Calculated properties

* CuSe [Pmmn, no. 59]: HSE06+D3(BJ) volume of the conventional unit cell (4 atoms) 66.69 Å³
* Pt2CuAl [P4/mmm, no. 123]: DFT-PBEsol volume of the conventional unit cell 54.45 Å³, number of formula units Z 1, volume per atom 13.61 Å³
* In2NP [R3m, no. 160]: PET-MAD-S 1.6 (machine-learned potential) volume of the conventional unit cell (hexagonal axes) 243.5 Å³, number of atoms in the cell 12
* CuBSSe [Cc, no. 9]: PET-OMAD-S (machine-learned potential) volume of the conventional unit cell (Z = 4) 241.1 Å³
* Ca2AuO2Cl [R-3m, no. 166]: MS0 volume of the conventional unit cell (hexagonal axes) 347.2 Å³, number of formula units Z 3
* TaAu2 [Cmmm, no. 65]: SevenNet-0 (machine-learned potential) volume of the conventional unit cell (12 atoms) 214.7 Å³
* In5Ga2P4As3 [R3m, no. 160]: GFN1-xTB (tight binding) volume of the conventional unit cell (hexagonal axes) 1071 Å³, number of atoms in the cell 42
* In3Al3As2Sb4 [P3m1, no. 156]: DFT (LDA) volume of the conventional unit cell (12 atoms) 344.3 Å³
* BaHfTe3 [Pnma, no. 62]: DFT-PBEsol volume of the conventional unit cell (Z = 4) 660.5 Å³
* ZrPtSn [F-43m, no. 216]: DFT-PBEsol volume of the conventional unit cell 254.4 Å³, number of atoms in the cell 12
* InAl3P2Sb2 [P3m1, no. 156]: DFT-r2SCAN volume of the conventional unit cell 209.2 Å³, number of formula units Z 1
* BaRuRhP2 [I-4m2, no. 119]: SevenNet-l3i5 (machine-learned potential) volume of the conventional unit cell (10 atoms) 203.6 Å³